We ran r²SCAN on IrRhZnGa (space group F-43m) and found that its E_form is -0.54 eV atom⁻¹.
When a MoTeSe/MoₓW₁₋ₓS₂ (x = 0.5) van der Waals heterostructure is calculated with HSE06 with r²SCAN's spin-orbit shift, the calculated energy gap of Mo₀.₅W₀.₅S₂ is 2.05 eV and the calculated energy gap of MoTeSe is 1.59 eV.
When BaSrSnS₄ (space group P2₁/m) is calculated with GGA-PBEsol, the atomic volume is 27.5 Å^3/atom.
We ran r²SCAN on CaRh₆Si₃As (space group P6̄m2) and found that its average volume of calcium atoms by Bader partitioning is 12.3 Å3, its average volume of rhodium atoms by Bader partitioning is 16.8 Å3, its average volume of silicon atoms by Bader partitioning is 11.9 Å3 and its average volume of arsenic atoms by Bader partitioning is 12.6 Å3.
When Zn migration by the interstitial mechanism in Si3N4 (β-phase, charge 0) is calculated with r²SCAN (remark: this method missed its lab check), the migration barrier along [0 0 1] is 0.03 eV.
When C11H9F3N4O2 (space group P-1) is calculated with r²SCAN+rVV10, the E_form is -0.30 eV atom⁻¹.
We ran r²SCAN on LiSr₂CuP₂ (space group P6̄m2) and found that its effective mass of electrons is 1.10 m_e.
When BaSrPd₂P₂ (space group P3̄m1) is calculated with HSE, the frequency of the lowest Γ-point optical mode (negative values denote imaginary frequencies) is 72.05 cm⁻¹.